[DFT (r2SCAN)] strontium pyroborate (space group P-1): electron effective mass m* = 0.57 mₑ
[r²SCAN+rVV10] VSe4 (space group C2/c): electron effective mass m* = 0.49 mₑ
[DFT (r2SCAN)] Y4N2S3 (space group C2/m): electron effective mass m* = 1.10 mₑ
[DFT (PBEsol)] LiSeAsS (space group Cm), -1% biaxial strain in the (100) plane: electron effective mass m* = 0.10 mₑ
[vdW-DF-C09] Rb2CaSe2O8 (space group R-3m), biaxial ε_∥ = -0.75%, (0001) plane: electron effective mass m* = 0.49 mₑ
[r²SCAN+rVV10] C20H12AgN3O3 (space group P-1): electron effective mass m* = 2.60 mₑ
[DFT (PBEsol)] Ba2SeH2 (space group I4/mmm), +1.6% uniaxial strain along [100]: electron effective mass m* = 0.45 mₑ
[r²SCAN+rVV10] Na3Sm2TbTe6 (space group C2/m): electron effective mass m* = 0.44 mₑ
[AM05] Ca2TeF2 (space group P-3m1): electron effective mass m* = 0.55 mₑ
[DFT (r2SCAN)] Cs2PbF6 (space group P-3m1): electron effective mass m* = 1.20 mₑ
[DFT (r2SCAN)] CaRuO4 (space group I41/amd), biaxial ε_∥ = -3%, (001) plane: electron effective mass m* = 4.34 mₑ
[DFT (r2SCAN)] Cs2AsOF5 (space group I4mm): electron effective mass m* = 0.85 mₑ